crystal  symmetry  theory  result
Sm2O2Se  P-3m1  r2SCAN  Sm-projected mean phonon frequency 139 1/cm; O-projected mean phonon frequency 391 1/cm; Se-projected mean phonon frequency 148 1/cm
BaCo₂V₂O₈  I4₁/acd, tetragonal  r2SCAN+U  Ba-projected mean phonon frequency 98 1/cm; Co-projected mean phonon frequency 198 1/cm; V-projected mean phonon frequency 417 1/cm; O-projected mean phonon frequency 428 1/cm
BiAsSe  Pnma, orthorhombic  r2SCAN+rVV10  Bi-projected mean phonon frequency 75 1/cm; As-projected mean phonon frequency 150 1/cm; Se-projected mean phonon frequency 125 1/cm
Mg4B6O12Se  I-43m  r2SCAN  Mg-projected mean phonon frequency 328 1/cm; B-projected mean phonon frequency 834 1/cm; O-projected mean phonon frequency 583 1/cm; Se-projected mean phonon frequency 153 1/cm
MgTe  Pmmn, orthorhombic  r2SCAN+rVV10  Mg-projected mean phonon frequency 224 1/cm; Te-projected mean phonon frequency 89 1/cm
BaTeF  C2/m, monoclinic  r2SCAN+rVV10  Ba-projected mean phonon frequency 93 1/cm; Te-projected mean phonon frequency 93 1/cm; F-projected mean phonon frequency 204 1/cm
Ag₂HgSiTeS₃  Cm, monoclinic  r2SCAN+rVV10  Ag-projected mean phonon frequency 71 1/cm; Hg-projected mean phonon frequency 54 1/cm; Si-projected mean phonon frequency 361 1/cm; Te-projected mean phonon frequency 113 1/cm; S-projected mean phonon frequency 251 1/cm
Ba₂AuTe₂F₂  P4̄m2, tetragonal  r2SCAN+rVV10  Ba-projected mean phonon frequency 91 1/cm; Au-projected mean phonon frequency 72 1/cm; Te-projected mean phonon frequency 98 1/cm; F-projected mean phonon frequency 208 1/cm
Sr2ZnGe2OS6  P-421m  r2SCAN  Sr-projected mean phonon frequency 108 1/cm; Zn-projected mean phonon frequency 150 1/cm; Ge-projected mean phonon frequency 231 1/cm; O-projected mean phonon frequency 410 1/cm; S-projected mean phonon frequency 245 1/cm
Dy₃GaS₆  Cmc2₁, orthorhombic  r2SCAN  Dy-projected mean phonon frequency 105 1/cm; Ga-projected mean phonon frequency 184 1/cm; S-projected mean phonon frequency 245 1/cm
BaB4O7  Pmn21  r2SCAN  Ba-projected mean phonon frequency 118 1/cm; B-projected mean phonon frequency 823 1/cm; O-projected mean phonon frequency 590 1/cm
PdPtF₆  R3̄, rhombohedral  r2SCAN  Pd-projected mean phonon frequency 162 1/cm; Pt-projected mean phonon frequency 195 1/cm; F-projected mean phonon frequency 331 1/cm
WNiP₂  P6₃/mmc, hexagonal  r2SCAN  W-projected mean phonon frequency 152 1/cm; Ni-projected mean phonon frequency 187 1/cm; P-projected mean phonon frequency 348 1/cm
Ag2ZnSiTe4  I-42m  r2SCAN+rVV10  Ag-projected mean phonon frequency 84 1/cm; Zn-projected mean phonon frequency 125 1/cm; Si-projected mean phonon frequency 306 1/cm; Te-projected mean phonon frequency 111 1/cm
Mg2V2O7  C2/m  r2SCAN  Mg-projected mean phonon frequency 286 1/cm; V-projected mean phonon frequency 403 1/cm; O-projected mean phonon frequency 438 1/cm
K2PtCl4  P4/mmm  r2SCAN+rVV10  K-projected mean phonon frequency 114 1/cm; Pt-projected mean phonon frequency 111 1/cm; Cl-projected mean phonon frequency 187 1/cm
Sr₂Ag₂TeSeF₂  P4mm, tetragonal  r2SCAN  Ag-projected mean phonon frequency 71 1/cm; Sr-projected mean phonon frequency 120 1/cm; Te-projected mean phonon frequency 101 1/cm; Se-projected mean phonon frequency 122 1/cm; F-projected mean phonon frequency 238 1/cm
CuNiF4  P21/c  r2SCAN+U  Cu-projected mean phonon frequency 214 1/cm; Ni-projected mean phonon frequency 235 1/cm; F-projected mean phonon frequency 306 1/cm
C₆H₁₂N₂S₂  P2₁/c, monoclinic  r2SCAN+rVV10  C-projected mean phonon frequency 797 1/cm; H-projected mean phonon frequency 1715 1/cm; N-projected mean phonon frequency 711 1/cm; S-projected mean phonon frequency 268 1/cm
BaPtRhO6  P312  r2SCAN  ⟨ωph⟩ 346 1/cm; θD (from mean phonon frequency) 664 K; width of the widest forbidden frequency range between phonon bands 56 1/cm; zero-point energy correction 64.4 meV/atom; specific heat cv at 298 K 0.325 J/(g K)
Sr2RhRuO6  R-3  r2SCAN  ⟨ωph⟩ 309 1/cm; θD (from mean phonon frequency) 594 K; width of the widest forbidden frequency range between phonon bands 74 1/cm; zero-point energy correction 57.6 meV/atom; specific heat cv at 298 K 0.425 J/(g K)
HoIn₃  Pm3̄m, cubic  r2SCAN  Ho-projected mean phonon frequency 95 1/cm; In-projected mean phonon frequency 95 1/cm
CaMg₂AsP  P3m1, trigonal  r2SCAN  Ca-projected mean phonon frequency 162 1/cm; Mg-projected mean phonon frequency 249 1/cm; As-projected mean phonon frequency 153 1/cm; P-projected mean phonon frequency 243 1/cm
KZn₄(BO₃)₃  P2/c, monoclinic  r2SCAN  K-projected mean phonon frequency 88 1/cm; Zn-projected mean phonon frequency 190 1/cm; B-projected mean phonon frequency 896 1/cm; O-projected mean phonon frequency 498 1/cm